C8H10Br2Cl4N6O2Pd (P-1); r2SCAN+rVV10; unsigned quadrupole coupling constant (QCC) of Br 623 MHz; Br NQR frequency ν_NQR (highest line) 312 MHz
KSmHP3O10 (P-1); r2SCAN; unsigned quadrupole coupling constant (QCC) of H 0.161 MHz; H NQR frequency ν_NQR (highest line) 0.126 MHz
PMCA copper zinc tin sulfide; r2SCAN; unsigned quadrupole coupling constant (QCC) of S 18.4 MHz; S NQR frequency ν_NQR (highest line) 9.37 MHz
C3 Ta2 V2 (C2/m); r2SCAN; unsigned quadrupole coupling constant (QCC) of V 7.78 MHz; V NQR frequency ν_NQR (highest line) 1.65 MHz